With r2SCAN, we obtain for VMo5 (Cmmm) a compression modulus of 262 GPa.